Computed values

At the r²SCAN level, strontium copper silver germanide (SrCuAgGe2) (#119) shows a DOS at EF of 0.30 per eV per atom.